DFT results

- BN₂Ti₄ [Cmcm, #63]: DFT-r2SCAN computed bandgap 0.00 eV
- Ir₃Mg₂PtSn₄ [P-4m2, #115]: DFT-r2SCAN computed bandgap 0.00 eV
- ordered ZrSe₁.₅Te₀.₅ [C2/m, #12], +1.5% strain applied along the [010] axis: HSE06+D3 computed bandgap 0.56 eV
- ClPTe [P3m1, #156]: r²SCAN+D3(BJ) computed bandgap 1.13 eV
- C₉H₁₂N₄O₄S [P-1, #2]: DFT-HSE06 computed bandgap 3.91 eV
- C40 CrSi2 [P6222], -0.75% biaxial strain in the (0001) plane: LC-ωPBE computed bandgap 5.90 eV; vs experiment: unstrained CrSi2 (P6222): band gap = 0.3 eV (approximate value)
- BiISe [P6₃mc, #186]: rev-vdW-DF2 computed bandgap 1.42 eV; vs experiment: BiISe (Pnma): optical gap = 1.32 eV (light polarised E perpendicular to c)
- CeF₇K₃ [Cm, #8]: DFT-HSE06 computed bandgap 5.17 eV